First-principles data

| formula | symmetry | functional | result |
|---|---|---|---|
| MnRu3 | Pm-3m, cubic | r2SCAN meta-GGA | G 133 GPa; modulus of elasticity 331 GPa |
| Y2AuSn | Amm2, orthorhombic | r2SCAN meta-GGA | G 42.3 GPa; modulus of elasticity 108 GPa; Poisson's ratio (μ) 0.27; crystal density 7.87 g cm⁻³; B 77.6 GPa; elastic anisotropy (universal index) 0.62 |
| Bi2Se2S | R3m, rhombohedral | r2SCAN+rVV10 | G 20.5 GPa; modulus of elasticity 51.3 GPa; Poisson's ratio (μ) 0.25; crystal density 7.19 g cm⁻³; B 30.6 GPa; elastic anisotropy (universal index) 1.6 |
| ZnIr2S4 | Fd-3m | r2SCAN meta-GGA | G 55.2 GPa; modulus of elasticity 144 GPa; Poisson's ratio (μ) 0.30; crystal density 7.69 g cm⁻³; B 122 GPa; elastic anisotropy (universal index) 0.04 |
| NiRh6Zn | C2/m, monoclinic | r2SCAN meta-GGA | G 117 GPa; modulus of elasticity 302 GPa; Poisson's ratio (μ) 0.30; crystal density 11.5 g cm⁻³; B 246 GPa; elastic anisotropy (universal index) 0.50 |
| Ag3TiTe4 | Cmmm | r2SCAN+rVV10 | G 17 GPa; modulus of elasticity 46 GPa |
| Bi3InO6 | R-3, rhombohedral | r2SCAN+rVV10 | G 32 GPa; modulus of elasticity 85 GPa |
| Ca2Ni2Cu | Immm | r2SCAN meta-GGA | G 32.5 GPa; modulus of elasticity 84.2 GPa; Poisson's ratio (μ) 0.30; crystal density 4.76 g cm⁻³; B 68.2 GPa; elastic anisotropy (universal index) 0.56 |
| CaZn2F6 | C2/m, monoclinic | r2SCAN meta-GGA | G 25.0 GPa; modulus of elasticity 66.8 GPa; Poisson's ratio (μ) 0.34; crystal density 3.88 g cm⁻³; B 67.4 GPa; elastic anisotropy (universal index) 1.8 |
| MgAg3Au4 | I4/mmm, tetragonal | r2SCAN meta-GGA | G 30.2 GPa; modulus of elasticity 83.6 GPa; Poisson's ratio (μ) 0.38; crystal density 13.6 g cm⁻³; B 120 GPa; elastic anisotropy (universal index) 0.76 |
| TaNb2S6 | C2/m, monoclinic | r2SCAN+rVV10 | G 26.0 GPa; modulus of elasticity 65.6 GPa; Poisson's ratio (μ) 0.26; crystal density 5.15 g cm⁻³; B 37.4 GPa; elastic anisotropy (universal index) 8.7 |
| MgPtGa4 | Cmcm | r2SCAN meta-GGA | G 29.1 GPa; modulus of elasticity 78.4 GPa; Poisson's ratio (μ) 0.35; crystal density 7.86 g cm⁻³; B 83.5 GPa; elastic anisotropy (universal index) 1.8 |